Calculated properties

According to PET-OMAD-S (machine-learned potential), Fe3C-type Pt3Si has a unit cell volume (Z = 4) of 232.9 Å³.
At the PET-OMAD-S (machine-learned potential) level, TaNb2N3 (Amm2) shows a unit-cell volume (12 atoms) of 127.9 Å³ and a volume per atom of 10.66 Å³.
According to PBEsol+U, tetragonal bismuth(III) oxybromide has a volume of the unit cell (6 atoms) of 125.9 Å³.
At the DFT (PBEsol) level, cubic strontium tin oxide shows a volume of the conventional unit cell of 67.12 Å³ and a number of atoms in the cell of 5.
According to PET-OMAD-S (machine-learned potential), ordered Ta0.5Nb0.5Al3 (Cmmm) has a cell volume (48 atoms) of 749.5 Å³.
At the DFT (PBEsol) level, K6 O1 S2 (P-3m1) shows a unit cell volume (9 atoms) of 235.4 Å³.
According to r2SCAN meta-GGA, CaAu (Pm-3m) has a unit cell volume of 46.88 Å³ and a number of atoms in the cell of 2.
At the r2SCAN meta-GGA level, Ba24 Nb15 O64 Sb1 (R3m) shows a volume of the conventional unit cell (hexagonal axes) of 5441 Å³, a number of formula units Z of 3 and a volume per atom of 17.44 Å³.
According to SevenNet-l3i5 (machine-learned potential), LaTiY2O6 (lanthanum titanium yttrium oxide) (P3m1) has a unit cell volume (Z = 1) of 135.1 Å³.
At the SCAN level, Tl4Nb2S11 (thallium niobium sulfide) (P-1) shows a cell volume (34 atoms) of 896.2 Å³ and a volume per atom of 26.36 Å³.
At the r2SCAN+SOC level, W2VSi6 (Fmmm) shows a unit-cell volume of 473.5 Å³, a number of atoms in the cell of 36 and a volume per atom of 13.15 Å³.
At the DFT (PBE) level, LuNiP2 (lutetium nickel phosphide) (Cmmm) shows a unit cell volume of 727.7 Å³ and a number of formula units Z of 12.
At the r2SCAN meta-GGA level, the Sc-Ag compound Sc2Ag3 (I4/mmm) shows a unit cell volume (Z = 2) of 191.5 Å³.
According to PBE+D3(BJ), Hf1 S1 Se3 V1 (Pm) has a volume of the unit cell of 125.2 Å³ and a number of formula units Z of 1.
According to r2SCAN meta-GGA, the V-Cu-Au compound VCu4Au5 (P4/mmm) has a cell volume of 148.3 Å³ and a number of atoms in the cell of 10.
At the MACE-MPA-0 (machine-learned potential) level, the Cr-Ga compound Cr2Ga (I4/mcm) shows a volume of the unit cell (Z = 4) of 160.6 Å³ and a volume per atom of 13.38 Å³.